DFT results

LuGeS (P4/nmm) by r2SCAN -> lowest optical phonon at the zone centre (negative if imaginary) 72.72 cm⁻¹